Computed values

[r2SCAN+rVV10] C6H6O4 (P21/m), (001) surface, ending in H over H, C and 2 H, from the bulk band edges: surface IP = 6.86 eV
[r2SCAN] La2O2Te (lanthanum oxytelluride) (P-3m1, No. 164), (01-11)-oriented surface: surface IP = 4.06 eV
[HSE06] Ba2MgHfSe5 (Cmc2_1, No. 36), (010)-oriented surface, half a plane of Se termination above Mg, from the bulk band edges: surface IP = 6.51 eV
[r2SCAN+U+rVV10] Zn2Mo3O8 (P6_3mc, No. 186), (10-10)-oriented surface: surface IP = 4.72 eV [observed: Zn2Mo3O8 (P63mc): surface ionisation energy = 6.3 eV (film)]
[HSE06] C16H12CdCl2N4O2 (C2/c), (001) surface, ending in H over H and H, from the bulk band edges: surface IP = 5.99 eV
[r2SCAN] half-Heusler TaRhSn, (110)-oriented surface, TaRhSn termination above TaRhSn, from the bulk band edges: surface IP = 4.98 eV
[r2SCAN] BaSrZn2Sn2 (P-3m1), (11-20) surface, 4.6 Å film: surface IP = 3.23 eV
[WC] LaLuO3 (lanthanum lutetium oxide) (P6_3/mmc, No. 194), (11-20)-oriented surface, 7.6 Å thick film: surface IP = 4.24 eV
[r2SCAN] Rb2N3I (P4/mbm, No. 127), (100)-oriented surface, 12.4 Å thick film: surface IP = 5.53 eV
[r2SCAN] karrooite (magnesium dititanate) (Cmcm, No. 63), (023)-oriented surface: surface IP = 7.13 eV
[r2SCAN] CuAl3As2Se2 (P-4m2, No. 115), (114)-oriented surface, CuAl3As2Se2 termination above CuAl3As2Se2, from the bulk band edges: surface IP = 5.04 eV
[HSE06] MgHgSi2As4 (I-4), (110) surface, ending in As over HgSi, from the bulk band edges: surface IP = 5.55 eV
[HSE06] MgZnS2 (Pna21), (010) surface, ending in MgZnS2 over MgZnS2, pattern: 1 of 2 that end so, from the bulk band edges: surface IP = 7.01 eV
[r2SCAN] ZnRhF6 (R-3), (0001) surface, ending in half a plane of Zn over 3 F, from the bulk band edges: surface IP = 8.61 eV
[LDA] ordered W0.5Mo0.5O3, nanosheet, +1.6% equibiaxial in-plane strain (remark: doubtful): IP = 8.36 eV
[r2SCAN+rVV10] BeCdSn2As4 (I-42m, No. 121), (110)-oriented surface, half a plane of As termination above 2 Sn, from the bulk band edges: surface IP = 4.84 eV
[r2SCAN] AgMgVO4 (Pnma), (100) surface, ending in half a plane of Mg over 3 O, from the bulk band edges: surface IP = 5.58 eV
[r2SCAN+U] 2H-barium manganite (P6_3/mmc, No. 194), (10-10)-oriented surface: surface IP = 4.42 eV
[r2SCAN+rVV10] ordered SiSe0.5S1.5 (Cm, No. 8), (20-1)-oriented surface, S termination above Se, from the bulk band edges: surface IP = 6.19 eV
[optPBE-vdW] GaAsO4 (gallium orthoarsenate) (C222_1, No. 20), (110)-oriented surface, 5.0 Å thick film: surface IP = 8.57 eV
[HSE06] SrY2O4 (strontium yttrium oxide) (Cmcm, No. 63), (001)-oriented surface, SrO termination above O, from the bulk band edges: surface IP = 5.45 eV
[r2SCAN] Sr3Zr2O7 (Cmcm, No. 63), (100)-oriented surface: surface IP = 4.33 eV
[HSE06] Mg3SSe2 (Immm, No. 71), (100)-oriented surface, 3.8 Å thick film: surface IP = 6.15 eV
[r2SCAN+rVV10] RbCdBrCl2 (P4/mbm, No. 127), (100)-oriented surface: surface IP = 7.24 eV
[HSE06] HgCdTe2 (P3m1), (10-10) surface, ending in CdTe over HgTe, from the bulk band edges: surface IP = 5.40 eV
[HSE06] BaSiO3 (barium metasilicate) (C2/c, No. 15), (11-1)-oriented surface, O (out of SiO) termination above O, Si (out of SiO) and O, from the bulk band edges: surface IP = 7.37 eV
[r2SCAN+rVV10] Mg2ZnS3 (Cc, No. 9), (010)-oriented surface: surface IP = 6.71 eV
[HSE06] Co(C4H6N8)(N3)2 (P-1, No. 2), (001)-oriented surface, N termination above H, from the bulk band edges: surface IP = 6.56 eV
[HSE06] Ga2VMoO6 (C2/c), (100) surface, ending in Ga over O, from the bulk band edges: surface IP = 5.81 eV
[TM] CsSnS3, (110) thin film, thickness ≈ 7 Å, Te substituted for the outermost S: IP = 5.00 eV
[LDA] Li2O (lithia) (P4_2/mnm, No. 136), (100)-oriented surface, 10.7 Å thick film: surface IP = 3.52 eV
[r2SCAN] CaPtW3O12 (R-3, No. 148), (0001)-oriented surface: surface IP = 6.70 eV